DFT results

- MnCoLaRaO6 (P-1): r²SCAN+U total magnetization per formula unit 0.00 μB
- GaInCs2TeS3 (C2/c): r²SCAN+rVV10 net moment per formula unit 0.00 μB
- CsMnTe2 (I-4m2): DFT-r2SCAN total spin moment per formula unit 4.0 μB
- Re2Ti2Ba5O13 (Cmcm): DFT-HSE06 (remark: the magnetic order is undecided) total spin moment 0.00 μB per formula unit
- HgMnI2 (C2/m): DFT-PBEsol net moment per formula unit 0.00 μB
- Fe3Ca2O7 (R3m): r²SCAN+U net magnetic moment 0.00 μB/formula unit
- alpha-MnSO4: LDA+U (remark: other calculations of this phase find no net moment) net magnetic moment 5.00 μB/formula unit
- Th2CrN3 (Immm): DFT-r2SCAN net magnetic moment 0.00 μB per formula unit